Calculated properties

compound & space group & theory & magnetic moment [μB/atom] \\
\hline
RaY2CoO5 & Immm & r2SCAN+U & 0.0 \\
monoclinic GaGeAs2 & Cm, No. 8 & r²SCAN & 0.0 \\